MACE-MPA-0 (machine-learned potential) run on Cr1 Ti2 V3 (#166) (remark: doubtful: it relaxed to a cell whose proportions differ from the given one's by over 8%) finished: formation energy = 0.0 eV per atom
DFT-LDA run on Mg2 O7 Sb2 (#12) finished: formation energy = -2.0 eV per atom
r2SCAN+U run on LiMnFeO4 (Imma) finished: density = 4.26 g/cm³, energy above competing phases = 19 meV/atom
r2SCAN+rVV10 run on FeC₆H₂O₄N₂·2H₂O (#2) finished: rms displacement at 298 K (Fe, a) = 0.132 Å, rms displacement at 298 K (Fe, b) = 0.118 Å, rms displacement at 298 K (Fe, c) = 0.090 Å, rms displacement at 298 K (C, a) = 0.122 Å, rms displacement at 298 K (C, b) = 0.107 Å, rms displacement at 298 K (C, c) = 0.092 Å
r2SCAN meta-GGA run on N2 S1 Sb1 Sc4 (#187) finished: wavelength (dip in reflectance) = 420 nm, reflectance (dip in reflectance) = 30 %
HSE06+SOC run on B1 Ca2 F1 N2 (#62), free holes finished: Seebeck coefficient at 900 K (doping 1e+18 per cm³) = 662 μV/K, Seebeck coefficient at 900 K (doping 1e+19 per cm³) = 464 μV/K, Seebeck coefficient at 900 K (doping 1e+20 per cm³) = 269 μV/K, Seebeck coefficient at 900 K (doping 1e+21 per cm³) = 98 μV/K
HSE06+SOC run on Cd1 K2 O7 P2 (#15), n-type conduction finished: highest power factor over relaxation time (300 K) = 3.0 ×10¹⁰ W/(m K² s), highest power factor over relaxation time (600 K) = 8.3 ×10¹⁰ W/(m K² s), highest power factor over relaxation time (900 K) = 14 ×10¹⁰ W/(m K² s)
r2SCAN meta-GGA run on Rh1 Sn1 Te1 (#14) finished: formation energy = -0.5 eV per atom
r2SCAN meta-GGA run on Ca1 La2 Ni2 (#127) finished: interband ε2 (3 eV) = 12, interband ε2 (5 eV) = 3.7
SevenNet-l3i5 (machine-learned potential) run on Li4AgAu3O4 (C2/m) finished: formation energy = -1.0 eV per atom
r2SCAN meta-GGA run on Al2 Nb1 Pd3 (#123) finished: plasma frequency = 6.34 eV, rms Fermi velocity = 6.31 ×10⁵ m/s, resistivity times mean free path = 8.25 ×10⁻¹⁶ Ω m², lowest plasma frequency = 5.42 eV, highest plasma frequency = 6.75 eV, resistivity times mean free path along best axis = 7.10 ×10⁻¹⁶ Ω m²
r2SCAN+rVV10 run on Ag1 Cd1 In1 S3 (#21) finished: density = 4.88 g/cm³, energy above competing phases = 12 meV/atom, cohesive energy = 3.35 eV/atom
r2SCAN meta-GGA run on Al1 Ge1 P1 (#156), at 300 K finished: median free path (heat carriers) = 170 nm, median speed (heat carriers) = 3.3 km/s, median lifetime (heat carriers) = 48 ps
r2SCAN meta-GGA run on Rb3SnF7 (Cm) finished: energy above hull = 48 meV/atom, cohesive energy = 3.99 eV/atom, density = 4.03 g/cm³, formation energy with spin-orbit coupling = -2.926 eV/atom
r2SCAN meta-GGA run on amorphous 69.5In₂O₃·22ZnO·8.5SnO₂ (remark: a learned potential made the glass) finished: static dielectric constant = 18.177
r2SCAN+rVV10 run on Br8 Cs1 Ga2 Rb1 (#148) finished: energy above hull = 11 meV/atom, cohesive energy = 3.01 eV/atom, density = 3.82 g/cm³
r2SCAN meta-GGA run on Cu1 Ga3 Zn1 (#2) finished: plasma frequency = 5.68 eV, rms Fermi velocity = 9.94 ×10⁵ m/s, resistivity times mean free path = 15.7 ×10⁻¹⁶ Ω m², lowest plasma frequency = 4.96 eV, highest plasma frequency = 6.44 eV, resistivity times mean free path along best axis = 12.7 ×10⁻¹⁶ Ω m²
r2SCAN meta-GGA run on P2 Pd2 Sr1 (#139) finished: formation energy = -0.9 eV per atom
r2SCAN+rVV10 run on As1 Ga1 La2 (#63) finished: formation energy = -1.2 eV per atom
DFT (PBEsol) run on Hf1 O6 Pt2 (#162) finished: lowest optical phonon at the zone centre (negative if imaginary) = 154.9 cm⁻¹, mean electronic relative permittivity = 8.055, mean lattice thermal conductivity at 300 K = 30.15 W/(m K), lattice thermal conductivity across the c axis at 300 K = 34.12 W/(m K), lattice thermal conductivity along the c axis at 300 K = 22.21 W/(m K), mean lattice thermal conductivity at 300 K with a single isotope of each element = 30.45 W/(m K)
HSE06 hybrid DFT run on wurtzite gallium nitride (#186), Be(Ga)–P(N) complex (remark: Be_Ga–P_N can rearrange into a lower defect; shallow levels aren't counted) finished: lowest stable charge = -1 e
HSE03 run on Co4 Ga1 Y4 (#12) (remark: doubtful: it relaxed to a cell whose proportions differ from the given one's by over 8%) finished: volume = 19 Å³ per atom
r2SCAN meta-GGA run on YAg5 (C2/m) finished: formation energy = -0.1 eV per atom
PET-OMat-S (machine-learned potential) run on Ba4CaTe5 (R-3m) finished: volume = 42 Å³ per atom
r2SCAN meta-GGA run on As4 Rh4 S1 Te3 (#8) finished: lowest optical phonon at the zone centre (negative if imaginary) = 109.6 cm⁻¹
r2SCAN meta-GGA run on Co3 Fe2 Zn1 (#65) finished: field gradient Vzz (Fe) = -1.46 ×10²¹ V/m², field gradient's asymmetry (Fe) = 0.81, field gradient Vzz (Zn) = 1.71 ×10²¹ V/m², field gradient's asymmetry (Zn) = 0.24, quadrupole coupling size (Zn) = 5.05 MHz, highest NQR line (Zn) = 1.50 MHz
HSE06 hybrid DFT run on Au4 Ta1 (#12) finished: formation energy = 0.0 eV per atom
r2SCAN meta-GGA run on B1 N1 Ru1 Y1 (#129) finished: electrons per atom (filled shells, Y 4d) = 1.6, band centre from the Fermi level (filled shells, Y 4d) = -3.83 eV, electrons per atom (filled shells, Ru 4d) = 7.2, band centre from the Fermi level (filled shells, Ru 4d) = -3.00 eV, electrons per atom (filled shells, B 2p) = 2.1, band centre from the Fermi level (filled shells, B 2p) = -4.52 eV
r2SCAN+rVV10 run on Au2 Cs2 Se4 Th1 (#12) finished: field gradient Vzz (Cs) = -5.48 ×10²¹ V/m², field gradient's asymmetry (Cs) = 0.15, quadrupole coupling size (Cs) = 0.454 MHz, highest NQR line (Cs) = 0.097 MHz, field gradient Vzz (Th) = 17.4 ×10²¹ V/m², field gradient's asymmetry (Th) = 0.21
r2SCAN+SOC run on Cd1 Cl8 Mg3 (#166) finished: r2SCAN gap with the coupling = 4.84 eV
r2SCAN with HSE06 band edges run on B1 Cu2 Ga1 S4 (#82), F(S) center, in the growth that favours it most (remark: further charges may be stable) finished: formation energy with Fermi level at valence band top (charge +1) = 0.93 eV, formation energy with Fermi level at valence band top (charge 0) = 2.25 eV, formation energy with Fermi level at valence band top (charge -1) = 3.54 eV
DFT-LDA run on Al3 Ir2 (#164) finished: density of states within about 0.2 eV of the Fermi level = 0.531 states/eV per atom